First-principles data

| compound | space group | case | theory | remark | result | lab value |
|---|---|---|---|---|---|---|
| Mo3IrPt2 | P4/mmm | - | r2SCAN meta-GGA | - | density 16.03 g/cm³; mean distance to the nearest neighbour 2.722 Å; lattice constant a 2.722 Å; lattice constant c 12.16 Å; mean distance from the Mo site to its 12 nearest neighbours 2.772 Å | - |
| Pd₉PtGa₂ | No. 123 | - | r2SCAN meta-GGA | - | nearest neighbours (Pd–Ga) 2.70 Å; nearest neighbours (Pd–Pd) 2.71 Å; nearest neighbours (Pd–Pt) 2.77 Å | - |
| Ba₅P₄ | No. 64 | - | r²SCAN and r²SCAN+rVV10 | - | highest polar longitudinal frequency 250 cm-1 | - |
| Zr₂Ti₃Si₄ | No. 14 | (010) surface, d_slab = 10.2 Å | HSE06 hybrid DFT | - | calculated band gap 0.00 eV | - |
| K₄AtO₅ | No. 79 | - | r²SCAN shifted to the HSE06 gap | - | calculated onset above band gap 0.10 eV; onset of direct absorption at 10 per μm 1.82 eV; direct absorption at 589 nm 0.017 per μm; efficiency of an ideal solar cell 0.5 μm thick by direct absorption 13.2 % | - |
| CuNiSn₈ | No. 21 | - | PET-OMat-S (machine-learned potential) | - | volume 24.1 Å³ per atom | - |
| Tm₂Te₄O₁₁ | No. 15 | - | r²SCAN shifted to the HSE06 gap | 4f levels left out | onset of direct absorption at 1 per μm 4.71 eV; calculated onset above band gap 0.09 eV; onset of direct absorption at 10 per μm 4.83 eV; direct absorption at 589 nm 0.00 per μm; efficiency of an ideal solar cell 0.5 μm thick by direct absorption 0.0 % | - |
| NaFeCrF6 | P321 | - | r²SCAN+U | - | magnetic moment 0.56 μB per atom | - |
| MnNi₄Ir | No. 65 | - | r2SCAN meta-GGA | - | formation energy -0.11 eV per atom | - |
| Ta₅Sb | No. 10 | - | SevenNet-l3i5 (machine-learned potential) | doubtful: it relaxed to a cell whose proportions differ from the given one's by over 8% | volume 18.7 Å³ per atom | - |
| Au₅Sb | No. 12 | - | r2SCAN meta-GGA | - | field gradient Vzz (Sb) 5.20 ×10²¹ V/m²; field gradient's asymmetry (Sb) 0.23; quadrupole coupling size (Sb) 68.3 MHz; highest NQR line (Sb) 20.3 MHz | - |
| HfAlC₂ | No. 123 | ε = +2.4% along [001], all other strain components zero | HISS | - | lowest optical phonon at the zone centre (negative if imaginary) 185.4 cm⁻¹ | - |
| BaPdAuIn₂ | No. 129 | - | r2SCAN meta-GGA | - | volume 25.6 Å³ per atom | - |
| CaAu | No. 63 | - | r2SCAN meta-GGA | - | bulk modulus 53 GPa | - |
| CrThS₃ | No. 62 | - | r2SCAN meta-GGA | - | band centre from the valence band top (filled shells, S 3p) -3.84 eV | - |
| ordered Ge₀.₅Si₀.₅S₂ | No. 82 | (110) surface, top layer half a plane of Ge, then S | r2SCAN meta-GGA | - | outer atoms move out from slab middle (Ge) -1.14 Å | - |
| LuRhGe | No. 62 | - | r2SCAN meta-GGA | - | reflectance (450 nm) 43 %; reflectance (550 nm) 45 %; reflectance (633 nm) 42 %; reflectance (650 nm) 43 % | - |
| K₃PaBr₆ | No. 14 | - | r²SCAN+rVV10 | - | electrons per atom (filled shells, K 3p) 5.8; band centre from the valence band top (filled shells, K 3p) -15.96 eV; electrons per atom (filled shells, Pa 6d) 1.4; band centre from the valence band top (filled shells, Pa 6d) -5.73 eV; electrons per atom (filled shells, Pa 5f) 2.3; band centre from the valence band top (filled shells, Pa 5f) -0.36 eV | - |
| GaAlO₃ | No. 119 | - | r2SCAN meta-GGA | - | magnetic moment 0.00 μB per atom | - |
| TiGe3C4 | R3m | - | PET-OMat-S (machine-learned potential) | without LO-TO splitting | highest zone-center phonon 732 cm⁻¹ | - |
| perovskite KZnF₃ | - | - | HSEsol | - | bulk modulus 86 GPa | bulk modulus 79.97 GPa (perovskite, 295 K, adiabatic, ultrasonic pulse) |
| Nb₅Pd | No. 65 | -2% (010) biaxial strain | r²SCAN+D3(BJ) | - | volume 16.8 Å³ per atom | - |
| Fe3Ni | Fm-3m | - | r2SCAN meta-GGA | - | formation energy -0.04 eV per atom | - |
| ErRu₂P₂ | No. 139 | - | r2SCAN meta-GGA | - | formation energy -1.14 eV per atom | - |
| GdHg | No. 221 | (110) surface, d_slab = 15.7 Å | r2SCAN meta-GGA | - | surface energy 0.92 J/m² | - |
| SrMg2Cu9 | P63/mmc | - | r2SCAN meta-GGA | - | mean Bader basin volume (Sr) 16.5 Å³; mean Bader basin volume (Mg) 6.6 Å³; mean Bader basin volume (Cu) 16.4 Å³ | - |
| sylvanite (AgAuTe₄) | - | - | r²SCAN with spin–orbit coupling | The undoped crystal's own electrons and holes change the coefficient by 10 μV/K or more up to 10²⁰ per cm³ at 300 K, up to 10²⁰ at 600 K and up to 10²⁰ at 900 K, and the second set's often at heavier doping and lower temperature too. Those values, of which some even have their sign reversed, hang on the overlap, and on giving electrons and holes the same relaxation time. r2SCAN can close a real gap. HSE06 gives these bands a gap of 0.05 eV | undoped conductivity over relaxation time (300 K) 6.5 ×10¹⁸ per Ω m s; undoped conductivity over relaxation time (600 K) 11 ×10¹⁸ per Ω m s; undoped conductivity over relaxation time (900 K) 17 ×10¹⁸ per Ω m s | - |
| AgGa₂AsSe₂ | No. 119 | silicon substituting for gallium, growth conditions giving the lowest defect formation energy | r²SCAN+rVV10 with HSE06 band edges | - | formation energy with Fermi level at valence band top (charge +1) 0.07 eV; formation energy with Fermi level at valence band top (charge 0) 0.97 eV; formation energy with Fermi level at valence band top (charge -1) 2.67 eV | - |
| ScIn₂VO₆ | No. 146 | absolute temperature 300 K | r²SCAN+U | - | frequency below which heat is carried (50%) 68 cm-1; frequency below which heat is carried (90%) 162 cm-1 | - |
| Ti6ZnAl3 | P21/m | - | r2SCAN meta-GGA | - | largest spin moment within a sphere 0.83 μB | - |
| ordered Ba₁.₅Ca₀.₅IrAgN | No. 69 | - | DFT (PBEsol) | - | longitudinal speed of sound in a polycrystal 3.885 km/s; transverse speed of sound in a polycrystal 2.113 km/s; elastic Debye temperature 246.5 K | - |
| YPd₄Ag | No. 216 | - | HISS | without LO-TO splitting | highest zone-center phonon 295 cm⁻¹ | - |